DFT results

r2SCAN with HSE06 band edges predicts that a bismuth antisite on the gallium site in trigonal Bi1 Ga1 O6 Te1 in #149 (at the defect's most favorable μ limit) (remark: further charges may be stable) has an E_form at the VBM (q = +2) of -0.45 eV, an E_form at the VBM (q = +1) of 0.97 eV and an E_form at the VBM (q = 0) of 1.97 eV.
r2SCAN gives orthorhombic Pd2 Pt2 Ta3 in #65 an imaginary dielectric function ε2 (interband only) at 0.5 eV of 77, an imaginary dielectric function ε2 (interband only) at 0.75 eV of 59, an imaginary dielectric function ε2 (interband only) at 1 eV of 44, an imaginary dielectric function ε2 (interband only) at 1.25 eV of 38, an imaginary dielectric function ε2 (interband only) at 1.5 eV of 32 and an imaginary dielectric function ε2 (interband only) at 2 eV of 24.
r2SCAN+D3(BJ) gives Hf2ZrSe2Te4 in P3m1 (-1.6% uniaxial strain along [11-20]) a frequency of the lowest Γ-point optical mode (negative values denote imaginary frequencies) of 16.92 1/cm.
r2SCAN+rVV10 predicts that orthorhombic Bi1 H1 K4 in #63 has a computed minimum direct band gap with spin-orbit coupling of 1.01 eV.
HSE12 predicts that cubic Ag1 In1 Li1 Zn1 in #216 has a near-Fermi-level density of states (DOS, window half-width ≈ 0.2 eV) of 0.205 states/eV per atom, a ⟨vF⟩ of 15.09 10⁵ m/s, a G_Hill of 20.03 GPa, an E_Hill of 53.97 GPa, an elastic stiffness c11 of 63.22 GPa and an elastic stiffness c12 of 56.80 GPa.
r2SCAN gives monoclinic ordered Zn0.75Cd0.25SiAs2 in #5 an electron effective mass of 0.15 m_0.
r2SCAN gives monoclinic Au4 Ba7 Zn1 in #8 a magnetisation μ0M of 0.004 T and an electron spin polarisation at εF of 5 %.
HSE06 predicts that triclinic C20H18N4O15P2V4 in #2 has a computed bandgap in the monolayer limit of 2.81 eV.